Computed values

| formula | symmetry | case | method | remark | γ_surf [J/m^2] |
|---|---|---|---|---|---|
| SrMg₈Cd₁₅S₂₄ | P1 | (111̄) surface plane | DFT (r2SCAN) | - | 0.5 |
| CrSbSe₃ (chromium antimony triselenide) | Pnma | (100) surface plane, top layer Sb, then Se, Se, Cr and 2 Se | r2SCAN+rVV10 | - | 0.5 |
| MgGaAs | C2 | (100) surface plane, film 14.8 angstroms in thickness | DFT (r2SCAN) | - | 0.6 |
| LaPaC₂ | R3̄m | (101̄7) surface plane | DFT (r2SCAN) | - | 1.0 |
| Na₃Sr₂Th₃F₁₈ | I4̄3m | (110) surface plane | DFT (r2SCAN) | may be polar | 0.6 |
| (SF3)(BF4) | P-4 | (100) surface | r2SCAN+rVV10 | - | 0.1 |
| AlB2-type ZrB2 | P6/mmm | (10-11) surface | DFT (r2SCAN) | - | 2.9 |
| CaPd₅ | P6/mmm | (101̄3) surface plane | DFT (r2SCAN) | - | 1.5 |
| Ti₅Re₂O₁₄ | P2₁/c | (100) surface plane | DFT (r2SCAN) | - | 1.2 |
| V7W | R-3m | (11-20) surface | DFT (r2SCAN) | - | 2.6 |
| BiS₂ (bismuth disulfide) | C2/m | (312̄) surface plane | r2SCAN+D4 | - | 0.4 |
| brannerite-type MnV2O6 | C2/m | (201) surface | r2SCAN+U | - | 0.7 |
| Rh₈Zn₃Si₅ | R3 | (011̄2) surface plane | DFT (r2SCAN) | - | 1.6 |
| Sc₂Al₅Si | P4/mmm | (001) surface plane | DFT-PBEsol | - | 1.2 |
| Y₂Pd₅Ga₅ | Pmmm | (010) surface plane | DFT (r2SCAN) | - | 1.3 |
| Ac₂Mo₃O₁₂ | C2/c | (010) surface plane | DFT (r2SCAN) | - | 0.5 |